{"compound": "ScPd₂Sb", "space_group": "Fm3̄m, #225", "method": "r2SCAN meta-GGA", "unit cell volume [Å³]": 283.2, "number of formula units Z": 4}
{"compound": "Ta₂NbC₃", "space_group": "P3̄m1, #164", "method": "DFT (PBEsol)", "unit-cell volume [Å³]": 65.80, "number of atoms in the cell": 6, "volume per atom [Å³]": 10.97}
{"compound": "cadmium diarsenide", "space_group": "I4₁22, #98", "method": "r2SCAN meta-GGA", "unit-cell volume [Å³]": 305.4, "number of formula units Z": 4}
{"compound": "(NH₄)₂NbOF₅", "space_group": "C2/c, #15", "method": "r2SCAN+rVV10", "conventional cell volume (Z = 8) [Å³]": 1190, "volume per atom [Å³]": 8.750}
{"compound": "beta1-Cu3Al", "space_group": "Fm-3m", "method": "r2SCAN meta-GGA", "conventional cell volume [Å³]": 193.3, "number of formula units Z": 4}
{"compound": "CaTiSiGeO₇", "space_group": "P1, #1", "method": "HSE06 hybrid DFT", "conventional cell volume (11 atoms) [Å³]": 131.3, "volume per atom [Å³]": 11.94}
{"compound": "Mg₄P₆As₁₂S", "space_group": "I4̄3m, #217", "method": "DFT-LDA", "volume of the conventional unit cell (46 atoms) [Å³]": 1157}
{"compound": "CaFe₂Ni₃", "space_group": "P6/mmm, #191", "method": "SevenNet-0 (machine-learned potential)", "unit cell volume [Å³]": 86.42, "number of formula units Z": 1, "volume per atom [Å³]": 14.40}
{"compound": "MgBeSe₂", "space_group": "Cm, #8", "method": "PET-MAD-S 1.6+D3(BJ) (machine-learned potential)", "cell volume V (Z = 4) [Å³]": 336.2}
{"compound": "ordered Ta₀.₂₅Nb₀.₇₅S₂", "space_group": "P2/m, #10", "method": "PBE+D3(BJ)", "cell volume [Å³]": 227.3, "number of atoms in the cell": 12}
{"compound": "KBa₂AsBr₂", "space_group": "Amm2, #38", "method": "PET-OMat-S (machine-learned potential)", "unit cell volume (12 atoms) [Å³]": 476.6}
{"compound": "K₈TiPbO₈", "space_group": "P1, #1", "method": "r2SCAN+rVV10", "unit cell volume (Z = 1) [Å³]": 352.5}
{"compound": "MnSbF8", "space_group": "C2", "method": "r2SCAN+U+rVV10", "conventional cell volume [Å³]": 253.6, "number of atoms in the cell": 20, "volume per atom [Å³]": 12.68}
{"compound": "Pd₂CuZn", "space_group": "Cmmm, #65", "method": "MACE-MPA-0 (machine-learned potential)", "conventional cell volume [Å³]": 112.5, "number of atoms in the cell": 8, "volume per atom [Å³]": 14.06}
{"compound": "TiCu₇", "space_group": "Fm3̄m, #225", "method": "optB86b-vdW", "volume of the unit cell [Å³]": 396.0, "number of formula units Z": 4}
{"compound": "ε-iron monosilicide", "method": "r2SCAN meta-GGA", "unit cell volume [Å³]": 87.84, "number of atoms in the cell": 8}